HfZrN$_2$ [P-6m2] by PET-OMat-S (machine-learned potential) => conventional cell volume 47.75 Å³, number of formula units Z 1, volume per atom 11.94 Å³